First-principles data

Sr2Cu (Pnnm) / MS-PBEl / unit cell volume (6 atoms) 248.5 Å³
Pb2SSe (I41/amd) / HSE06 / unit cell volume 447.1 Å³ / number of atoms in the cell 16
orthorhombic La2ZnO4 (No. 62) / r²SCAN / unit cell volume (28 atoms) 482.4 Å³
Ta2MoRe (Fm-3m) / r²SCAN / unit cell volume 262.2 Å³ / number of atoms in the cell 16
orthorhombic BeCdZnSe3 (No. 44) / LDA / unit cell volume (Z = 2) 258.7 Å³
triclinic Be2Ni5Mn4Al2Ge5O24 (No. 1) / r²SCAN / unit cell volume (42 atoms) 423.8 Å³
hexagonal Pt2Ge (No. 194) / PBE / unit cell volume (6 atoms) 95.89 Å³
cubic Ba4Te3S (No. 221) / HSE12 / unit cell volume 328.8 Å³ / number of formula units Z 1 / volume per atom 41.10 Å³
hexagonal Y3Pt2AgIn3 (No. 189) / PBEsol / unit cell volume 192.8 Å³ / number of formula units Z 1
rhombohedral Li5HF4 (No. 166) / SG4 / unit cell volume (hexagonal axes) 243.4 Å³ / number of atoms in the cell 30 / volume per atom 8.113 Å³
hexagonal Gd2CI (No. 194) / r²SCAN / unit cell volume 188.7 Å³ / number of formula units Z 2
2H-chromium disulfide (No. 194) / HSE06+D3 / unit cell volume (6 atoms) 97.92 Å³